GW (G0W0 from LDA) run on GaP (gallium(III) phosphide) finished: computed band gap = 2.23 eV [measured: band gap 2.25 eV (zincblende, 300 K)]